Simulation summary

## CuNCO in Cm, monoclinic, [010] axis strained uniaxially by +1.2%
DFT (r2SCAN) results
volume: 13.3 Å³/atom

## Ga3SbN3As in P3m1, trigonal
hybrid DFT (HSE06) results
lowest zone-center optical phonon frequency (negative if imaginary): 36.21 cm⁻¹

## Pt4Ni2Mo3 in C2/m, monoclinic
DFT (r2SCAN) results
electric field gradient V_zz at Ni: -0.77 ×10²¹ V/m²
asymmetry parameter η of the Ni EFG tensor: 0.69
magnitude of C_Q(Ni): 3.00 MHz
position of the highest-frequency peak in the nickel NQR spectrum: 1.61 MHz

## AuPt4 in C2/m, monoclinic
OFR2 results
electronic density of states near the Fermi level (within about 0.4 eV): 1.244 states/eV per atom

## SnZn2SiO6 in R3, rhombohedral
DFT (LDA) results
reciprocal of the direction-averaged inverse hole effective mass: 2.348 m_e

## MgCu2SiS4 in I-42m, tetragonal, electrons as charge carriers
HSE06 + SOC results
thermopower S with 1e+18 carriers/cm³ at 300 K: -327 μV K⁻¹
thermopower S with 1e+19 carriers/cm³ at 300 K: -147 μV K⁻¹
thermopower S with 1e+20 carriers/cm³ at 300 K: -59 μV K⁻¹
thermopower S with 1e+21 carriers/cm³ at 300 K: -56 μV K⁻¹

## La6Sb5As in C2/m, monoclinic
r2SCAN+rVV10 results
remark: metallic, and in good metals electrons carry most of the heat
B/G: 1.70
v_l: 4.12 km s⁻¹
transverse wave speed c_T: 2.37 km s⁻¹
mean sound velocity v_m: 2.63 km s⁻¹
Θ_D: 242 K
minimum lattice contribution to the thermal conductivity: 0.47 W m⁻¹ K⁻¹

## U2CsO6 in Imma, orthorhombic
r2SCAN+U results
highest spin moment in any atom-centred sphere: 0.90 Bohr magnetons
mean spin-splitting energy over the uppermost 1 eV of the occupied bands: 0.001 eV
avg. spin splitting (CBM to CBM + 1 eV): 0.012 eV
energy of the lowest competing magnetic order relative to the lowest altermagnetic order: 0.0 meV per magnetic atom

## ordered Mg0.75Cd0.25Te in P-4m2, tetragonal, substitutional Co impurity at the Mg site (Co_Mg), Wyckoff 2f, x = 0.5, y = 0.5, z = 0.25
hybrid DFT (HSE06) results
(0/1−) thermodynamic transition level above the valence band edge: 2.23 eV
(0/1−) thermodynamic transition level below the conduction band edge: 0.55 eV

## Eu3Sb4S9 in Pnma, orthorhombic
revPBE results
remark: it relaxed far from the starting structure
ΔH_f: -0.92 eV per atom

## UO2(C2O4)·3H2O in P2_1/c, monoclinic
hybrid DFT (HSE06) results
calculated lowest direct bandgap: 4.33 eV
calculated band gap with SOC: 4.08 eV
calculated SOC-corrected minimum direct gap: 4.08 eV

## VCr3InTe8 in R3m, rhombohedral
r2SCAN+rVV10 results
net magnetic moment μ: 0.77 μB per atom

## NiClF3 in P1, triclinic
hybrid DFT (HSE06) results
max. abs. magnetic moment per Ni atom (within atomic spheres): 1.66 Bohr magnetons
max. abs. magnetic moment per Cl atom (within atomic spheres): 0.28 Bohr magnetons
max. abs. magnetic moment per F atom (within atomic spheres): 0.16 Bohr magnetons

## EuF2 in Fm-3m
vdW-DF-cx results
ΔH_f: -3.83 eV per atom
expt.: formation enthalpy -1188 kJ/mol, or -4.104 eV/atom

## amorphous Si0.17C0.64N0.05H0.14 (2.744 g/cc)
r2SCAN+rVV10 results
remark: a learned potential made the glass; the glass is under strong stress
harmonic vibrational heat capacity per unit mass at 100 K: 0.139 J g⁻¹ K⁻¹
harmonic vibrational heat capacity per unit mass at 150 K: 0.290 J g⁻¹ K⁻¹
harmonic vibrational heat capacity per unit mass at 200 K: 0.450 J g⁻¹ K⁻¹
harmonic vibrational heat capacity per unit mass at 250 K: 0.606 J g⁻¹ K⁻¹
harmonic vibrational heat capacity per unit mass at 300 K: 0.750 J g⁻¹ K⁻¹
harmonic vibrational heat capacity per unit mass at 400 K: 0.994 J g⁻¹ K⁻¹

## Rb2MoO8 in P2_1/c, monoclinic
r2SCAN+rVV10, averaged at 300 K results
mean hole effective mass m_h*: 21.48 m_e

## AuRhNb2 in P4/mmm, tetragonal
DFT (r2SCAN) results
ε_2^inter(3 eV): 17
ε_2^inter(5 eV): 11

## NiMg4La in Pmma, orthorhombic
DFT (r2SCAN) results
density: 3.58 g/cm^3
energy relative to competing phases: 17 meV/atom
cohesive energy per atom: 2.71 eV per atom
N(E_F): 0.68 per eV per atom

## ZnCuLa in Pnma, orthorhombic
DFT (r2SCAN) results
average net Bader charge per La atom: 1.30 e
average net Bader charge per Cu atom: -0.79 e
average net Bader charge per Zn atom: -0.51 e

## Pt2TiSe4Te2 in P-3m1, trigonal, [11-20] axis strained by +2%, remaining dimensions unchanged
rVV10 results
net magnetic moment μ: 0.03 μB per atom

## Bi3InPd4Ba2 in P-4m2, tetragonal
r2SCAN+rVV10 results
volume: 25.5 Å³/atom

## amorphous Ga2O3-MgO-ZnO-In2O3 (29.5 mol% MgO, 15.5 mol% ZnO and 3.9 mol% In2O3, balance Ga2O3)
r2SCAN with HSE06's shift results
remark: a learned potential made the glass
refractive index at 633 nm: 1.879

## BiMg2N in R-3m, rhombohedral
DFT (r2SCAN) results
orbital-resolved DOS at E_F for Bi 6s (eV⁻¹ per Bi atom): 0.028
orbital-resolved DOS at E_F for Bi 6p (eV⁻¹ per Bi atom): 0.33
orbital-resolved DOS at E_F for N 2p (eV⁻¹ per N atom): 0.012

## YGaCO in R-3m
MACE-MPA-0 (machine-learned potential) results
C44: 62.81 GPa
isotropic Poisson ratio (VRH): 0.282
polycrystalline longitudinal sound velocity: 6.282 km s⁻¹
transverse acoustic velocity v_T in polycrystalline form: 3.461 km s⁻¹
Θ_D (elastic): 480.5 K

## LiRbS in P4/nmm, tetragonal, T = 300 K
DFT (r2SCAN) results
a-axis lattice thermal conductivity of a single 100 nm grain: 2.0 W m⁻¹ K⁻¹
lattice contribution to the thermal conductivity along b within one grain of size 100 nm: 2.0 W m⁻¹ K⁻¹
c-axis lattice thermal conductivity of a single 100 nm grain: 1.1 W m⁻¹ K⁻¹

## Ga2Cu2Te3S in C2, monoclinic, (20-1) face, top layer Cu, then S and, on the other side, top layer Te, then Ga
r2SCAN+rVV10 results
mean surface excess energy per unit area: 0.57 J/m²
directionally averaged mean tensile surface stress f: -0.2 N/m

## Bi2TaYO8 in Immm, orthorhombic
hybrid DFT (HSE06) results
calculated bandgap: 0.16 eV

## MoAu2PtO6 in Cmmm, orthorhombic
DFT (r2SCAN) results
density: 10.41 g/cm^3
energy relative to competing phases: 271 meV/atom
cohesive energy per atom: 4.29 eV per atom
N(E_F): 0.24 per eV per atom

## Ba3Al4 in Immm
DFT (r2SCAN) results
μ_0M_s: 0.033 T
spin polarisation at the Fermi level: 3 %

## CoNiCuSi in F-43m
DFT (r2SCAN) results
optical dielectric constant (real part, 633 nm): -7.2
imaginary part of the relative permittivity at 633 nm: 15

## ReCsF6 in R-3, rhombohedral
DFT (r2SCAN) results
μ_0M_s: 0.16 T

## SrLa2Te3 in P-3m1
r2SCAN+rVV10 results
D(E_F) with spin-orbit interaction: 0.44 per eV per atom